DFT results

Task: estimate the PBEsol result for Ga4AsN3 [No. 215].
Answer: volume 14 Å³/atom

Q: What does a learned potential, harmonic, on a structure that the potential relaxed and DFT didn't give for half-Heusler MnAuSn (element: Mn)?
A: The lowest optical phonon at Γ (negative if imaginary) by a learned potential is 151 cm⁻¹, the highest phonon at Γ without the LO shift by a learned potential is 166 cm⁻¹, the lowest phonon among the waves that double the cell (negative if imaginary) by a learned potential is 47 cm⁻¹, the most imaginary phonon (negative, or 0 if there is none) by a learned potential is 0 cm⁻¹, the top of the phonon spectrum by a learned potential is 192 cm⁻¹ and the mean phonon frequency by a learned potential is 128 cm⁻¹.

Task: estimate the r2SCAN result for cubic Laves phase LuAl2 [No. 227].
Answer: volume 19 Å³/atom

Q: What does r2SCAN give for half-Heusler MgNiBi?
A: The density of states within about 0.2 eV of the Fermi level is 0.468 states/eV per atom and the mean Fermi velocity is 7.051 10⁵ m/s.

Q: What does r²SCAN+U give for Ca2CrTaO6 [P21/c]?
A: The largest atomic moment is 2.40 μB, the magnetisation is 0.00 T and the lead of parallel spins over the best other order is -9 meV per magnetic atom.

Task: estimate the r2SCAN result for Mn2NiZnSb [No. 187].
Answer: magnetic moment 1.6 μB/atom

Task: estimate the r2SCAN result for TaHgPbBi [No. 129].
Answer: density 11.70 g/cm³, cohesive energy 3.30 eV/atom and states at Fermi level 0.604 per eV per atom

Q: What does r2SCAN give for La7Ni3 [No. 186] (under biaxial strain of +2% in the (10-10) plane)?
A: The density of states within about 0.4 eV of the Fermi level is 1.027 states/eV per atom.

Q: What does HSEsol give for CuSiB6 [No. 41]?
A: The energy above competing phases is 33 meV/atom.

Q: What does LDA give for ZrGeSi4N8 [R3m]?
A: The theoretical smallest direct gap is 1.342 eV.

Q: What does r²SCAN+rVV10 give for Bi2Mn2Te5 [P-3m1]?
A: The magnetic moment is 0.0 μB/atom.

Task: estimate the PBEsol result for ordered Sr0.25Ca0.75O [No. 221].
Answer: shear modulus (Hill average) 73.01 GPa, Young's modulus (Hill average) 179.0 GPa, highest zone-centre vibration of the computed cell 398.6 cm⁻¹, energy of mixing from SrO and CaO in the Fm-3m structure 41.81 meV/atom, Poisson's ratio (Hill average) 0.226 and longitudinal speed of sound in a polycrystal 7.287 km/s

Q: What does PBE give for lead monoselenide [No. 88]?
A: The formation energy is -0.5 eV/atom.
In the lab, PbSe (Fm-3m) shows a formation enthalpy of -99.997 kJ/mol.

Q: What does r2SCAN give for AuPO4 [C2/c]?
A: The formation energy is -1.4 eV/atom.

Q: What does r2SCAN give for Li5Mn2BiP2 [No. 139]?
A: The volume is 17 Å³/atom.

Q: What does LDA give for AlBN2 [P-4m2] (+3% biaxial strain in the (001) plane)?
A: The volume is 8 Å³/atom.

Q: What does r2SCAN give for Th6Ni5Bi5Sb3 [No. 160]?
A: The magnetic moment is 0.0 μB/atom.

Q: What does rev-vdW-DF2 give for TaZrSe2 [No. 187]?
A: The volume is 22 Å³/atom.

Task: estimate the PET-OMat-S (machine-learned potential) result for TaNbWC3 [P3m1].
Answer: lowest optical phonon at the zone centre (negative if imaginary) 64.35 cm⁻¹

Q: What does r2SCAN give for CsZnCl3 [Pm-3m]?
A: The theoretical band gap is 2.0 eV.

Task: estimate the PBE result for PtIn6Ga2O8 [Fm-3m].
Answer: volume 15 Å³/atom

Q: What does PBEsol give for dinickel silicide [No. 139]?
A: The resistivity times mean free path, ρλ (in the basal plane) is 12.71 10⁻¹⁶ Ω m² and the resistivity times mean free path, ρλ (along c) is 5.428 10⁻¹⁶ Ω m².

Q: What does r²SCAN+rVV10 give for dithallium tritelluride [No. 71]?
A: The density is 7.73 g/cm³, the energy above competing phases is 13 meV/atom and the cohesive energy is 2.65 eV/atom.
Measurements on Tl2Te3 (monoclinic, Cc) find a density of 7.988 g/cm³ (X-ray density, X-ray diffraction).

Q: What does PBEsol give for NaZnP [No. 129]?
A: The magnetic moment is 0.0 μB/atom.